Simulation summary

When orthorhombic K2AgCaCl5 (Cmc21) is calculated with r2SCAN+rVV10 shifted to the HSE06 gap, the long-wavelength index of refraction is 1.69, the ion-clamped dielectric constant is 2.86, the RI at 589 nm is 1.71, the long-wavelength Δn is 0.004, the birefringence at a wavelength of 589 nm is 0.005 and the Abbe value is 43.

We ran r2SCAN+rVV10 shifted to the HSE06 gap on C14H24FeKN8 (I4/m) and found that its long-wavelength index of refraction is 1.61, its ion-clamped dielectric constant is 2.61, its RI at 589 nm is 1.63, its long-wavelength Δn is 0.009, its birefringence at a wavelength of 589 nm is 0.011 and its Abbe value is 49.